Calculated properties

When Ba2INi2O12Te (C2) is calculated with r2SCAN+U, the largest atomic moment is 2.02 μB and the magnetisation is 0.13 T.

We ran r²SCAN on Fe6MnSi (Cmmm) and found that its largest atomic moment is 3.74 μB, its magnetisation is 1.24 T, its size of the spin polarisation at Fermi level is 40 % and its lead of parallel spins over the best other order is -19 meV per magnetic atom.

We ran r²SCAN on Cr4Se8Si (F-43m) and found that its largest atomic moment is 2.90 μB, its magnetisation is 0.00 T and its lead of parallel spins over the best other order is -6.7 meV per magnetic atom.

We ran r²SCAN on BBa2CuO5 (I-42m) and found that its largest atomic moment is 0.76 μB and its lead of parallel spins over the best other order is 8 meV per magnetic atom.